Computed values

r2SCAN run on tetragonal O8V7 in I-42m finished: theoretical VBM–CBM gap = 0.0 eV
r2SCAN run on Ag3BiCd2O6 in C2/m, (110) surface, ending in O over Cd finished: electron work function = 6.0 eV
r2SCAN+U run on (11-20)-oriented trigonal F6FeLiMn surface in P321, terminated by half a layer of F, with Li beneath, from the bulk band edges finished: surface ionisation energy = 7.0 eV
r2SCAN+rVV10 run on hexagonal MgPbSSe in P-6m2 (remark: doubtful) finished: conduction-band effective mass = 0.69 mₑ
r2SCAN run on monoclinic Ag4Ga2Mg3 in C2/m finished: modulus of rigidity = 21.7 GPa, Young's modulus = 59.1 GPa, Poisson's ratio = 0.36, mass density = 6.64 g/cm3, bulk modulus (K) = 71.3 GPa, elastic anisotropy index Aᵁ = 11
r2SCAN+rVV10 run on orthorhombic AuI2O2Rb7 in Imm2 finished: absolute value of the nuclear quadrupole coupling constant of iodine = 63.4 MHz, highest I NQR frequency = 17.4 MHz
r2SCAN run on orthorhombic As6Ba3Cu2MgMn6Te2 in Imm2 finished: mass density = 5.61 g/cm3, energy relative to the most stable decomposition products = 67 meV per atom, cohesive energy = 3.67 eV per atom
r2SCAN run on tetragonal Ni6PdTi in P4/mmm finished: site-projected magnetic moment of Ti = -0.22 μB, site-projected magnetic moment of Pd = 0.12 μB
WC run on rhombohedral S2SeZr3 in R32 finished: cell volume per atom = 18 A^3/atom
r2SCAN run on monoclinic Au3Ba6Mg in P2_1/m finished: average partial charge on barium by Bader partitioning = 0.94 e, average partial charge on magnesium by Bader partitioning = -0.82 e, average partial charge on gold by Bader partitioning = -1.60 e
r2SCAN run on orthorhombic Cs2InScSn3 in Pnma finished: mass density = 3.31 g/cm3, energy relative to the most stable decomposition products = 227 meV per atom, cohesive energy = 2.72 eV per atom
r2SCAN run on CaTi4Ir5 in P4/mmm finished: interband ε2 at 0.5 eV = 83, interband ε2 at 0.75 eV = 36, interband ε2 at 1 eV = 26, interband ε2 at 1.25 eV = 21, interband ε2 at 1.5 eV = 20, interband ε2 at 2 eV = 28